DFT results

When NbP (Fm-3m) is calculated with r²SCAN, the unit cell volume (Z = 4) is 130.0 Å³.